{"compound": "BaAl4O7", "space_group": "Pnma", "method": "DFT-r2SCAN", "⟨q_Bader⟩(Ba) [e]": 1.69, "⟨q_Bader⟩(Al) [e]": 2.56, "⟨q_Bader⟩(O) [e]": -1.71}
{"compound": "HoAu", "space_group": "Pm-3m", "method": "DFT-r2SCAN", "⟨q_Bader⟩(Ho) [e]": 1.64, "⟨q_Bader⟩(Au) [e]": -1.64}